Computed values

Formula  Symmetry  Method  net moment μ_net of the free-standing layer [μB per formula unit]  Layer thickness d (between outermost atomic centres) [Å]  Bulk layer spacing d [Å]  Closest atomic contact between neighboring layers [Å]
CoCrSe4  P2/m  r2SCAN+rVV10  2.76  3.01  5.47  3.35